Calculated properties

At the r2SCAN level, orthorhombic BaAu2Al (Pnma, no. 62) shows a Vzz(Ba) of -5.23 ×10²¹ V/m², a barium electric field gradient (EFG) asymmetry parameter of 0.11, a magnitude of CQ(Ba) of 29.8 MHz, a highest NQR transition frequency for Ba of 15.0 MHz, a Vzz(Al) of 1.19 ×10²¹ V/m² and an aluminum electric field gradient (EFG) asymmetry parameter of 0.71. At the r2SCAN level, orthorhombic rhodium diantimonide (Pnnm, no. 58) shows a Vzz(Rh) of 6.01 ×10²¹ V/m², a rhodium electric field gradient (EFG) asymmetry parameter of 0.64, a Vzz(Sb) of -19.0 ×10²¹ V/m², an antimony electric field gradient (EFG) asymmetry parameter of 0.52, a magnitude of CQ(Sb) of 250 MHz and a highest NQR transition frequency for Sb of 71.5 MHz. At the r2SCAN level, tetragonal ordered LaIn0.2Al0.8 (P4/mmm, no. 123) shows a Vzz(In) of -0.69 ×10²¹ V/m², an indium electric field gradient (EFG) asymmetry parameter of 0.00, a magnitude of CQ(In) of 12.9 MHz and a highest NQR transition frequency for In of 2.14 MHz. According to r2SCAN, tetragonal Co3AuAl4 (P4/mmm, no. 123) has a Vzz(Al) of -0.46 ×10²¹ V/m², an aluminum electric field gradient (EFG) asymmetry parameter of 0.21, a magnitude of CQ(Al) of 1.63 MHz and a highest NQR transition frequency for Al of 0.486 MHz. At the r2SCAN level, NiPd5Cu2 (Pbam) shows a Vzz(Ni) of 2.43 ×10²¹ V/m², a nickel electric field gradient (EFG) asymmetry parameter of 0.91, a magnitude of CQ(Ni) of 9.51 MHz, a highest NQR transition frequency for Ni of 5.37 MHz, a Vzz(Cu) of -0.67 ×10²¹ V/m² and a copper electric field gradient (EFG) asymmetry parameter of 0.58. According to r2SCAN, rhombohedral Hf2ZrN2 (R-3m, no. 166) has a Vzz(Hf) of -1.96 ×10²¹ V/m², a hafnium electric field gradient (EFG) asymmetry parameter of 0.00, a magnitude of CQ(Hf) of 159 MHz, a highest NQR transition frequency for Hf of 34.2 MHz, a Vzz(Zr) of -0.99 ×10²¹ V/m² and a zirconium electric field gradient (EFG) asymmetry parameter of 0.00. According to r2SCAN, tetragonal CaCuZnGa2 (I-4m2, no. 119) has a Vzz(Ca) of 0.55 ×10²¹ V/m², a calcium electric field gradient (EFG) asymmetry parameter of 0.00, a magnitude of CQ(Ca) of 0.540 MHz, a highest NQR transition frequency for Ca of 0.116 MHz, a Vzz(Cu) of -0.14 ×10²¹ V/m² and a copper electric field gradient (EFG) asymmetry parameter of 0.00. According to r2SCAN, orthorhombic CaNiPd (Imma, no. 74) has a Vzz(Ca) of -0.24 ×10²¹ V/m², a calcium electric field gradient (EFG) asymmetry parameter of 0.79, a magnitude of CQ(Ca) of 0.235 MHz, a highest NQR transition frequency for Ca of 0.047 MHz, a Vzz(Ni) of 2.26 ×10²¹ V/m² and a nickel electric field gradient (EFG) asymmetry parameter of 0.62. At the r²SCAN+rVV10 level, rhombohedral GaPBr (R-3m, no. 166) shows a Vzz(Br) of 47.7 ×10²¹ V/m², a bromine electric field gradient (EFG) asymmetry parameter of 0.00, a magnitude of CQ(Br) of 356 MHz and a highest NQR transition frequency for Br of 178 MHz. According to r2SCAN, hexagonal Ca3Au5 (P-62m, no. 189) has a Vzz(Ca) of 1.64 ×10²¹ V/m², a calcium electric field gradient (EFG) asymmetry parameter of 0.85, a magnitude of CQ(Ca) of 1.62 MHz and a highest NQR transition frequency for Ca of 0.320 MHz. According to r²SCAN+rVV10, NaTl2YBr6 (P21/c) has a Vzz(Y) of 0.71 ×10²¹ V/m² and an yttrium electric field gradient (EFG) asymmetry parameter of 0.87. According to r2SCAN, rhombohedral Mg4MnNb3N8 (R-3m, no. 166) has a Vzz(Mn) of 1.22 ×10²¹ V/m², a manganese electric field gradient (EFG) asymmetry parameter of 0.00, a magnitude of CQ(Mn) of 9.74 MHz, a highest NQR transition frequency for Mn of 2.92 MHz, a Vzz(Nb) of 2.81 ×10²¹ V/m² and a niobium electric field gradient (EFG) asymmetry parameter of 0.52.